Computed values

LaRuSn [Pnma] by r²SCAN → real part of the dielectric function at 633 nm 6.3, imaginary part of the relative permittivity at 633 nm 18
Mg₅CuZn₄ [P4/mmm] by r²SCAN → real part of the dielectric function at 633 nm -31, imaginary part of the relative permittivity at 633 nm 10
TaNb₁₄Pd [Cmmm] by r²SCAN → real part of the dielectric function at 633 nm -11, imaginary part of the relative permittivity at 633 nm 24
La₂Ni₂In [P4/mbm] by r²SCAN → real part of the dielectric function at 633 nm -2.7, imaginary part of the relative permittivity at 633 nm 19
BaYIn₂ [P4/mmm] by r²SCAN → real part of the dielectric function at 633 nm -6.7, imaginary part of the relative permittivity at 633 nm 24
VSb₂ [I4/mcm] by r²SCAN → real part of the dielectric function at 633 nm 16, imaginary part of the relative permittivity at 633 nm 26
HfZrZn₁₇ [R3m] by r²SCAN → real part of the dielectric function at 633 nm 7.7, imaginary part of the relative permittivity at 633 nm 30
YIrPtSi₂ [P4/nmm] by r²SCAN → real part of the dielectric function at 633 nm 4.7, imaginary part of the relative permittivity at 633 nm 14
Sc₃HfTi₂N₆ [C2/m] by r²SCAN → real part of the dielectric function at 633 nm -1.4, imaginary part of the relative permittivity at 633 nm 2.0
TiCrAl₆ [P4/mmm] by r²SCAN → real part of the dielectric function at 633 nm 3.4, imaginary part of the relative permittivity at 633 nm 28
CsC₆ [P6₃/mmc] by r²SCAN → real part of the dielectric function at 633 nm -2.5, imaginary part of the relative permittivity at 633 nm 0.56
Mg7Ga4 [P-6m2] by r²SCAN → real part of the dielectric function at 633 nm -13, imaginary part of the relative permittivity at 633 nm 51
Ca₂MgIn₂ [C2/m] by r²SCAN → real part of the dielectric function at 633 nm -9.7, imaginary part of the relative permittivity at 633 nm 15
NiIr [P4/mmm] by r²SCAN → real part of the dielectric function at 633 nm -28, imaginary part of the relative permittivity at 633 nm 30
GaSbS [Cmc2₁] by r2SCAN+rVV10 → real part of the dielectric function at 633 nm 0.89, imaginary part of the relative permittivity at 633 nm 2.3
TiTa₃Nb₄ [P4/mmm] by r²SCAN → real part of the dielectric function at 633 nm -3.8, imaginary part of the relative permittivity at 633 nm 12